Calculations on NbPt$_2$ [Immm, orthorhombic] with optB88-vdW yield a unit cell volume of 97.47 Å³ and a number of formula units Z of 2.

Calculations on Hf$_2$Nb [P$\bar{3}$m1, trigonal] with r2SCAN yield a conventional cell volume (Z = 1) of 61.89 Å³ and a volume per atom of 20.63 Å³.